First-principles data

| Crystal | Symmetry | System | Theory | Remark | Result | lab value |
|---|---|---|---|---|---|---|
| VPuKBr6 | #163 | - | r2SCAN+U | - | cell volume per atom 35.4 A^3/atom | - |
| Sn (101) [I41/amd] deposited on Sc2Si2O7 (110) [C2/m] | - | - | r2SCAN+rVV10 with HSE06 band edges | this method failed a lab check: a barrier's change between two metals on one substrate | n-type Schottky barrier 1.98 eV; p-type Schottky barrier 4.41 eV | - |
| NbTiRb2Se4 | #156 | double counting: fixed, bands: r2scan, kelvin: 600 | r2SCAN+DMFT at 600 K with a fixed double counting | - | minimum of the magnetic-ion character at the VBM and at the CBM (DMFT, 0 if gapless or if the gap is set by a wide band) 0.00 % | - |
| WAg3O3F3 | #146 | - | r²SCAN | - | electronic part of the relative permittivity (εel) 4.01; ε_ionic 12.0; refraction index 2.00; birefringence magnitude 0.194; below-gap reflectance 0.111; electronic polarizability 16.8 Å³ per formula unit | - |
| RaGdAgSe3 | Cmcm | - | r2SCAN+rVV10 | - | electron effective mass along the a axis 0.48 m0; electron effective mass along [010] 0.92 m0; me* along c 1.1 m0 | - |
| Pd3Zn8 | C2/m | - | r²SCAN | - | elastic stiffness constant C44 84.4 GPa; elastic stiffness constant C55 45.6 GPa; elastic stiffness constant C66 59.2 GPa; elastic stiffness constant C15 -13.3 GPa; elastic stiffness constant C25 -23.9 GPa; elastic stiffness constant C35 27.6 GPa | - |
| Pd5IrSe12 | C2/m | - | r2SCAN+rVV10 | - | ρλ figure of merit along the worst transport axis 81.8 ×10⁻¹⁶ Ω m² | - |
| amorphous Y2O3 | - | Au_Y, site-averaged | HSE | this method missed its lab check; a learned potential made the glass; only 3 of 6 sites gave a value | E_vert(+1→0) referenced to the valence band maximum 2.31 eV; vertical charge transition level below the CBM, charge +1 to 0 2.94 eV | - |
| Al9Pt2Y | #141 | - | r²SCAN | - | CIE 1976 lightness 85; CIELAB a* 0.00; b* 1; CIELAB chroma C* 1 | - |
| Co3Ti2Y | #123 | - | r²SCAN | - | reflectivity (450 nm) 54 %; reflectivity (550 nm) 51 %; reflectivity (633 nm) 50 %; reflectivity (650 nm) 51 % | - |
| delta′-dititanium nitride | - | - | anisotropic Eliashberg theory in r2SCAN | - | anisotropic Eliashberg Tc with the r2SCAN functional (incl. SOC correction, if any) 0.1 K | - |
| CuErBaSe3 | #63 | - | r2SCAN+rVV10 | - | mean Bader basin volume V_Bader of Ba 26.3 Å³; mean Bader basin volume V_Bader of Er 15.2 Å³; mean Bader basin volume V_Bader of Cu 14.3 Å³; mean Bader basin volume V_Bader of Se 31.5 Å³ | - |
| GaSnO4B | #62 | - | r²SCAN | - | average Bader charge of Ga 2.03 e; average Bader charge of Sn 1.43 e; average Bader charge of B 2.41 e; average Bader charge of O -1.47 e | - |
| Y2MgRh4Si3 | P-4m2 | - | r²SCAN | - | absorptive part of the interband relative permittivity at 3 eV 9.5; absorptive part of the interband relative permittivity at 5 eV 6.1 | - |
| antiperovskite tetramanganese nitride | - | - | r²SCAN | - | magnetization M 1.16 Bohr magnetons per atom | saturation moment per atom = 0.192 μB (0 K) |
| ZnBa4O5 | #79 | - | rigid-ion Morse (force field) | doubtful: it relaxed to a cell whose proportions differ from the given one's by over 8% | wavenumber of the lowest-lying optical phonon at the Brillouin zone centre (negative if imaginary) -108.2 cm^-1 | - |
| NbCa7Si4O17F | #7 | Al_Si, 2a site at (0.03, 0.43, 0.45) | r2SCAN with HSE06 band edges | - | N_unpaired (q = 0) 1; N_unpaired (q = -1) 0.00 | - |
| BaPt2Cd4 | P42/mnm | Zn substituting for Cd, 1 in 16 | GGA-PBEsol | - | substitutional energy -0.02 eV | - |
| ZnK4As2 | #166 | Ba_K, 6c site (0, 0, 0.21) | r2SCAN+rVV10 with HSE06 band edges | - | (1+/0) CTL above the VBM 1.37 eV; donor ionization energy (1+/0) 0.06 eV | - |
| SrMg3SnN4 | Cm | - | HSE06 with spin-orbit coupling, on the junction's k-mesh | - | calculated energy gap Eg of the crystal forming the junction (spin-orbit interaction included) 2.03 eV | - |
| RuMgCa4 | #15 | - | r²SCAN | - | average Bader charge of Ca 1.10 e; average Bader charge of Mg -2.03 e; average Bader charge of Ru -2.39 e | - |
| RhSbS3 | #62 | V_Rh | r2SCAN with HSE06 band edges | further charges may be stable | N_unpaired (q = +1) 0.00; N_unpaired (q = 0) 1; N_unpaired (q = -1) 0.00; N_unpaired (q = -3) 0.00 | - |
| ordered Hf0.5Zr0.5TiAs | #107 | pressurized to 10 GPa | MACE-MPA-0 (machine-learned potential) | - | wavenumber of the lowest-lying optical phonon at the Brillouin zone centre (negative if imaginary) 113.7 cm^-1 | - |
| N2S4O2 | #2 | - | r2SCAN+rVV10 | - | effective mass of holes at 7° to the a-axis 2.7 m0; effective hole mass along a direction 18 degrees from the crystallographic b axis 7.2 m0; m* of holes at 12° from the normal to (001) 21 m0 | - |
| Ni3AsS | #26 | - | r²SCAN | - | electronic density of states at the Fermi level N(EF) 0.73 per eV per atom | - |
| PtCs2As2 | #63 | - | r²SCAN | - | cell volume per atom 34.5 A^3/atom | - |
| CH4As2Te | P21/c | - | r2SCAN-L | - | hole effective mass (harmonic mean over directions) 5.556 m0 | - |
| K4PaTa3O12 | Im-3m | - | r²SCAN | - | average Bader charge of K 0.84 e; average Bader charge of Pa 2.99 e; average Bader charge of Ta 3.03 e; average Bader charge of O -1.29 e | - |
| RhCdKF6 | #74 | - | r²SCAN | - | electron effective mass along [010] 0.72 m0; electron effective mass along the a axis 28 m0; me* along c 28 m0 | - |
| Rb2CuHCl6 | I4/mmm | - | r2SCAN+rVV10 shifted to the HSE06 gap | - | n(E ⊥ c) at 589 nm 3.38; refractive index nc at 589 nm 2.02 | - |
| semi-Heusler copper manganese antimonide | - | (111) face, Mn-terminated, with Cu beneath and, on the other side, Sb-terminated, with Cu beneath | r²SCAN | - | mean specific surface energy 1.04 J/m^2; mean tensile surface stress τ (in-plane average) 1.2 N/m | - |
| KH3Se2O8 | P21/c | interstitial H, in equilibrium with the phases into which the crystal would decompose | r2SCAN with HSE06 band edges | - | ΔHf (EF = E_VBM + Eg/2) 0.69 eV | - |